crystal & space group & theory & unit cell volume (3 atoms) [Å³] \\
\hline
S & P3121 & r²SCAN+rVV10 & 74.28 \\